Calculated properties

LDA predicts that orthorhombic Sr4Hg3Ga intermetallic (space group Pmm2, no. 25) has a DOS near EF (about ±0.2 eV) of 0.860 states/eV per atom.
r²SCAN gives orthorhombic PtSe2 (platinum selenide) (space group Cmcm, no. 63) an E_f of -0.34 eV atom⁻¹.
r²SCAN predicts that Cr5MnIr6 (space group Immm) has a nearest-neighbour bond length d(Cr–Ir) of 2.65 Å and a nearest-neighbour bond length d(Mn–Ir) of 2.66 Å.
HSE06 predicts that W3O7F (space group Cmmm) has a computed band gap of 0.00 eV.
HSE06 gives K3MoCl6 (space group P21/c) a computed Eg^dir of 3.78 eV.
r2SCAN+rVV10 predicts that rhombohedral Tb7MnI12 (terbium manganese iodide) (space group R-3, no. 148) (remark: may be too low, without LO-TO splitting) has a highest phonon frequency ω_max of 224 cm^-1.
r²SCAN predicts that hexagonal La2NiP2 (lanthanum nickel phosphide) (space group P63/mmc, no. 194) has an imaginary part of the interband dielectric function at 3 eV of 7.4 and an imaginary part of the interband dielectric function at 5 eV of 8.0.
r2SCAN+rVV10 predicts that monoclinic KIn2PaCl8 (potassium indium protactinium chloride) (space group P2/m, no. 10) has an electron effective mass for density of states calculations of 24 m0, an effective conduction band density of states (300 K) of 3e+21 cm^-3, an energy of the next conduction band above the lowest one of 0.19 eV, an effective mass of a hole (m*h) of 5.6 m0, a mdh* of 7.4 m0 and a valence-band effective DOS at 300 K of 5.1e+20 cm^-3.
r²SCAN gives tetragonal ordered Rb0.5K1.5O (space group P-4m2, no. 115) an electron effective mass of 0.41 m0.
r2SCAN+rVV10 gives rhombohedral Rb3TlNp3S8 (rubidium thallium neptunium sulfide) (space group R-3m, no. 166) a valence-band effective DOS at 300 K of 1.9e+20 cm^-3, a splitting between the top valence band and the next same-spin band of 1.18 eV and an energy separation between the spin-up and spin-down valence-band maxima of 0.29 eV.
r²SCAN predicts that hexagonal CaAl12O19 (calcium aluminum oxide) (space group P63mc, no. 186) has a K/μ of 1.79, a speed of longitudinal sound waves of 9.66 km s⁻¹, a transverse speed of sound of 5.46 km s⁻¹, a vm of 6.08 km s⁻¹, a Debye temperature of 865 K and a minimal lattice thermal conductivity (k_min) of 2.6 W/m·K.
PET-MAD-S 1.6 (machine-learned potential) gives tetragonal TaWGeSi3 (space group P4mm, no. 99) (-0.8% biaxial strain parallel to (100)) a lowest zone-center optical phonon frequency (negative if imaginary) of 132.9 cm^-1.
r2SCAN shifted to the HSE06 gap gives BaAlGeH (space group P3m1) a computed absorption onset relative to the band gap of 0.43 eV, a direct-transition absorption onset at α = 10 × 10⁴ cm⁻¹ of 1.85 eV, a 589 nm absorption coefficient due to k-conserving transitions of 18 per μm and an ideal solar cell efficiency η (thickness L = 0.5 μm, direct absorption) of 20.2 %.
r²SCAN gives GdCuO2 (space group P63/mmc) a gadolinium electric field gradient (Vzz) of 25.0 ×10²¹ V/m², a η of the EFG at Gd of 0.00, an absolute value of eQV_zz/h at the gadolinium nucleus of 767 MHz, a frequency of the uppermost Gd NQR line of 383 MHz, a copper electric field gradient (Vzz) of -9.10 ×10²¹ V/m² and a η of the EFG at Cu of 0.00.
r²SCAN predicts that gamma-BiB3O6 (T/K = 300) has a phonon thermal conductivity along the a axis of 4.0 W/m·K, a lattice thermal conductivity along the b axis of 4.2 W/m·K and a lattice part of the thermal conductivity along c of 4.0 W/m·K.
r2SCAN with HSE06 band edges gives a carbon-for-phosphorus substitution (C_{P}) in triclinic RuP4 (2i site at (0.27, 0.43, 0.45)) (remark: further charges may be stable) a zero-phonon line for electron capture in charge state 0 of 1.10 eV, a relaxation energy for electron capture in charge state 0 of 0.35 eV, a mean energy of the phonons coupled to electron capture by a center of charge 0 of 30 meV, a S (Huang–Rhys, lower bound) for e⁻ capture at q = 0 of 11.7, a classical barrier height Eb for radiationless electron capture at defect charge 0 of 0.40 eV and an emission peak energy for radiative electron capture in charge state 0 of 0.75 eV.
r²SCAN gives a (210) slab of tetragonal Ba2CuScO4 (barium copper scandium oxide) (space group P4/mmm, no. 123) a surface energy γ of 1.00 J/m2.
r²SCAN gives orthorhombic ScRh2Sn2 intermetallic (space group Pmmn, no. 59) a D_calc of 8.46 g/cm^3, an energy above the lowest-energy combination of other phases of 24 meV/atom, a cohesive energy of 5.03 eV atom⁻¹ and a total DOS at the Fermi energy of 0.31 per eV per atom.
r²SCAN predicts that the (100) orthorhombic Sr2BN2Cl surface (space group Pnma, no. 62) (outermost layer Cl, subsurface Sr) has a surface energy γ of 0.35 J/m2.
r2SCAN+rVV10 predicts that amorphous TaHfOx (Ta:Hf = 62:38) (remark: a learned potential made the glass) has a material density of 8.111 g/cm^3, an elastic modulus of 104.562 GPa, an average coordination number of the cations of 5.914, a mean bond distance of 2.020 Å and a formation energy E_f of -3.255 eV atom⁻¹.
r²SCAN gives BaGa3Al4 (space group P4/mmm) (remark: metallic, and in good metals electrons carry most of the heat) an electronic part of the thermal conductivity at 300 K derived from the electrical resistivity via the W–F law of 41 W/m·K, a K/μ of 1.29, a speed of longitudinal sound waves of 5.28 km s⁻¹, a transverse speed of sound of 3.26 km s⁻¹, a vm of 3.60 km s⁻¹, a Debye temperature of 388 K and a minimal lattice thermal conductivity (k_min) of 0.86 W/m·K.
PBEsol gives trigonal Ni2AlSi2 (nickel aluminum silicide) (space group P-3m1, no. 164) a lowest zone-center optical phonon frequency (negative if imaginary) of 100.1 cm^-1.
r²SCAN predicts that RuRh3 (space group Pm-3m) has a magnetic moment of 0.00 μB per atom.
r2SCAN+rVV10 predicts that C2H6Br2S (space group P21/c) has a shear modulus μ of 5.2 GPa, a Young's modulus E of 13.5 GPa, a negative ratio of transverse to axial strain of 0.30, a D_calc of 2.47 g/cm^3, a bulk modulus (K) of 11.1 GPa and a universal anisotropy of 1.4.